compound & symmetry & case & theory & result \\
\hline
orthorhombic KGe2N3 (110) & Cmc2_1 & - & r²SCAN+rVV10 & surface IP 3.9 eV \\
monoclinic Ca3Si2As4 & C2/c & calculated at 600 K & DFT-r2SCAN & phonon frequency below which 50% of the heat is carried 53 cm^-1; phonon frequency below which 90% of the heat is carried 121 cm^-1 \\
tetragonal ordered MgSn0.5Si0.5As2 & I-4 & O-on-As substitution, defect formation energy minimized over growth conditions & r²SCAN+rVV10 with HSE06 band edges & ΔEf(q = +1) with the Fermi energy at the VBM 1.67 eV; ΔEf(q = 0) with the Fermi energy at the VBM 2.18 eV; ΔEf(q = -1) with the Fermi energy at the VBM 3.04 eV \\
P63mc AlN(11-20) on Pnnm FeP2(010) & - & - & r²SCAN+rVV10 & interface separation energy 1.95 J/m2; minimum distance across the interface d_min 1.71 Å; dipole-induced potential shift at the interface -1.30 eV \\